Simulation summary

The (010) surface of LiBiSiO4 in Pnma was studied in DFT-r2SCAN (remark: may be polar), where its E$_{surf}$ equals 0.9 J/m².

A (130) slab of CaW$_{3}$O$_{9}$ in Cmcm, no. 63 was studied in DFT-r2SCAN, where its E$_{surf}$ equals 0.6 J/m².

Within r2SCAN+rVV10, a (010) slab of AgGaSi$_{2}$P$_{4}$ in Pc, no. 7 is found to have an E$_{surf}$ of 0.9 J/m².

Within DFT-r2SCAN, a (0001) slab of Mo$_{2}$AlGe$_{3}$ in P3$_{2}$12, no. 153 is found to have an E$_{surf}$ of 1.9 J/m².

Within DFT-r2SCAN, the (110) surface of KWSbO6 in Ima2 (remark: may be polar) is found to have an E$_{surf}$ of 1.1 J/m².

The (10-10) surface of Ti3IrCo2 in P-3m1 (3.7 Å film) was studied in BEEF-vdW (remark: doubtful: it includes the strain energy of another functional's geometry), where its E$_{surf}$ equals 2.3 J/m².

Within DFT-PBEsol, a (11$\bar{2}$0) slab of BaMoSbO$_{6}$ in P312, no. 149 (film thickness 10.8 Å) is found to have an E$_{surf}$ of 0.5 J/m².

The (110) surface of Co2P2O7 in C2/m (15.0 Å film) was studied in DFT-HSE06, where its E$_{surf}$ equals 0.4 J/m².

The (101) surface of HgGeSb2 in I-42d was studied in r2SCAN+rVV10, where its E$_{surf}$ equals 0.5 J/m².

Within DFT-r2SCAN, a (105) slab of Ta$_{5}$Nb$_{2}$ in I4/mmm, no. 139 is found to have an E$_{surf}$ of 2.6 J/m².

Within r2SCAN+rVV10, a (11$\bar{2}$2) slab of low-temperature phase MnBi is found to have an E$_{surf}$ of 0.8 J/m².

The (110) surface of Cs4Si4Te3Se7 in P213 was studied in r2SCAN+rVV10, where its E$_{surf}$ equals 0.2 J/m².

A (110) slab of RbNbO$_{3}$ in P4mm, no. 99 was studied in DFT-r2SCAN, where its E$_{surf}$ equals 0.6 J/m².

Within DFT-r2SCAN, a (201) slab of Mg$_{2}$GeS$_{4}$ in Pnma, no. 62 (outermost layer S (out of 3 S), subsurface a half layer of Mg, MgS, 2 S (out of 3 S) and Ge) is found to have an E$_{surf}$ of 0.5 J/m².

A (10$\bar{1}$7) slab of AgTe$_{3}$ in R$\bar{3}$m, no. 166 was studied in DFT-r2SCAN, where its E$_{surf}$ equals 0.1 J/m².

A (101) slab of CaB$_{2}$C$_{2}$ in I4/mcm, no. 140 (outermost layer B, subsurface C) was studied in DFT-r2SCAN, where its E$_{surf}$ equals 1.5 J/m².